Calculated properties

Crystal; Space group; Case; Functional; Remark; Result
MgCd2Zn2O5; R3m; +1% biaxial strain in the (10-10) plane; HISS; -; "calculated smallest direct gap 2.583 eV; elastic strain energy 1.552 meV per atom; mean in-plane normal stress in the tension-positive convention 1.878 GPa"
amorphous Al54Y32Sr14 oxide; -; -; r2SCAN+rVV10; "a learned potential made the glass; this method failed its lab check; its conductivities tend to be low"; "Allen–Feldman thermal conductivity κ_AF at 300 K 0.857 W/mK; thermal diffusivity a (T = 300 K) 0.386 mm²/s"
HgZnS2; Pna21; +1% biaxial strain in the (001) plane; GGA-PBEsol; -; "elastic strain energy 1.659 meV per atom; mean in-plane normal stress in the tension-positive convention 1.200 GPa"
Y₂PdGeSi; C2/m, No. 12; -; r²SCAN; -; "fractional change in magnetic moment per fractional change in volume -0.10; bulk modulus B 103 GPa"
Y3MgO; Pm-3m; -; r²SCAN; -; mean atomic volume 22.6 Å3/atom
LaHTe; P6̄m2, No. 187; -; HSE; -; calculated bandgap energy 2.46 eV
3C-carborundum; -; Si vacancy defect neighboring a B-for-C substitution (Vac_Si–B_C); r²SCAN; "B_C–v_Si(-1) can rearrange into a lower defect; v_Si can rearrange into a lower defect"; E_bind for B_C⁻ + Vac_Si⁰ -> (B_C–Vac_Si)⁻ (isolated defects minus complex) 1.33 eV
Mo₃MnIn₂C₂; P3m1, No. 156; -; GGA-PBEsol; -; "unit-cell parameter a 3.066 angstrom; c 13.54 angstrom; ρ_calc 8.982 g/cm³; average nearest-neighbor distance 2.265 angstrom; mean bond length at the In site for 12-fold coordination 2.989 angstrom"
Ba₂Ca₄Ni; I4/mmm, No. 139; -; r²SCAN; -; "(ρλ)_max (worst transport axis) 72.1 ×10⁻¹⁶ Ω m²; spin polarization P of the electric current 26 %"
silicon(IV) selenide; P2₁/c, No. 14; N-for-Se substitution (N_Se), 4e Wyckoff site, (x, y, z) = (0.42, 0.17, 0.4); r2SCAN+rVV10 with HSE06 band edges; further charges may be stable; "(0/−) acceptor level above the valence band 0.82 eV; (0/−) acceptor level below the conduction band 2.26 eV"
copper antimony diselenide; R3m, No. 160; -; r2SCAN+rVV10; -; interband ε_2 averaged over 800–2500 nm 7.9
bismuth scandium oxide; C2/c, No. 15; -; r²SCAN; -; "ρ_calc 7.28 g/cm³; E_hull (compound itself excluded from the hull) 25 meV per atom; cohesive energy E_c 5.51 eV/atom"